We ran r²SCAN on Zn2SnGeP4 (space group I-4) and found that its volume of the unit cell is 339.7 Å³ and its number of formula units Z is 2.